ScGa2BN4 (#160); DFT (PBEsol); cell volume V (hexagonal axes, Z = 3) 256.5 Å³
ordered Cd0.25Mg0.75S (#25); HSE06 hybrid DFT; cell volume V (8 atoms) 186.6 Å³; volume per atom 23.33 Å³
In3GaPSb3 (R3m); HSE06 hybrid DFT; cell volume V (hexagonal axes, 24 atoms) 746.5 Å³; volume per atom 31.10 Å³
ordered Ga0.5Al0.5N (#31); PBEsol+D3(BJ); cell volume V (8 atoms) 85.81 Å³
Mg3In7 (#12); r2SCAN meta-GGA; cell volume V 479.6 Å³; number of atoms in the cell 20; volume per atom 23.98 Å³
AlScN2 (#12); revPBE; cell volume V 164.1 Å³; number of formula units Z 4
Zn4HfN4 (#15); r2SCAN+rVV10; cell volume V (Z = 8) 927.4 Å³; volume per atom 12.88 Å³
RbSc(SeO3)2 (R-3m); r2SCAN meta-GGA; cell volume V (hexagonal axes) 496.5 Å³; number of atoms in the cell 30
TlVBr3 (#194); r2SCAN+rVV10; cell volume V 279.7 Å³; number of atoms in the cell 10
2H-AgInO2 (#194); PET-OMAD-S (machine-learned potential); cell volume V 117.4 Å³; number of formula units Z 2
BeFe2Si (#225); DFT (PBEsol); cell volume V 152.5 Å³; number of atoms in the cell 16; volume per atom 9.528 Å³
NaNbO3 (#221); DFT (PBEsol); cell volume V 61.27 Å³; number of atoms in the cell 5